Computed values

According to r2SCAN, for one domain at 0 K, beta-Hg(IO3)2 has a magnitude of d33 along [001] of 0.0 pC/N.
At the r2SCAN, for one domain at 0 K level, NaNO2 (Imm2) shows a magnitude of d33 along [001] of 0.8 pC/N.
According to r2SCAN, for one domain at 0 K, orthorhombic K2LiNbO4 (Amm2, No. 38) has a magnitude of d33 along [001] of 26.6 pC/N.
According to r2SCAN, for one domain at 0 K, rhombohedral CaLaNSe (R3m, No. 160) has a magnitude of d33 along [001] of 0.2 pC/N.
At the a symmetry test for piezoelectricity level, rhombohedral Na2Sb(AsF6)F6 (R-3, No. 148) shows a magnitude of d33 along [001] of 0.0 pC/N, a maximum electromechanical coupling coefficient k_t² of 0.0 %, a maximum longitudinal piezoelectric coefficient d33 of 0.0 pC/N, a piezoelectric coefficient e33 along the direction of its maximum of 0.00 C m⁻², a maximum e31,f of 0.00 C m⁻² and a g33,max of 0 mV m/N.
According to r2SCAN, for one domain at 0 K, trigonal CaZnAsH (P3m1, No. 156) has a magnitude of d33 along [001] of 16.1 pC/N.
According to r2SCAN, for one domain at 0 K, orthorhombic Na2GeS3 (Cmc21, No. 36) has a magnitude of d33 along [001] of 10.0 pC/N.
At the r2SCAN, for one domain at 0 K level, Li3IBr2 (Cmc21) shows a magnitude of d33 along [001] of 15.8 pC/N.
At the r2SCAN, for one domain at 0 K level, AlO(OH) (Pmn21) shows a magnitude of d33 along [001] of 4.9 pC/N.
At the r2SCAN+rVV10, for one domain at 0 K level, tetragonal ZnCl2 (I-42d, No. 122) shows a magnitude of d33 along [001] of 0.0 pC/N.